triclinic MgV2O4 in P1, #1 by r2SCAN+U → calculated least direct gap 1.23 eV
Y2InSe in Cmcm by r2SCAN+rVV10 → mean Bader charge (Y) 1.61 e, mean Bader charge (In) -1.59 e, mean Bader charge (Se) -1.62 e
monoclinic Ca3PtSi3 in C2/m, #12 by r2SCAN → resistivity times mean free path along worst axis 55.0 ×10⁻¹⁶ Ω m²
orthorhombic Ba2YScS5 in Cmc2_1, #36, n-type conduction by HSE06 + SOC → highest power factor over relaxation time (300 K) 3.5 ×10¹⁰ W/(m K² s), highest power factor over relaxation time (600 K) 9.8 ×10¹⁰ W/(m K² s), highest power factor over relaxation time (900 K) 16 ×10¹⁰ W/(m K² s)